First-principles data

* CoIn8Li2 (P4/mmm): r2SCAN unit-cell volume 239.4 Å³, number of formula units Z 1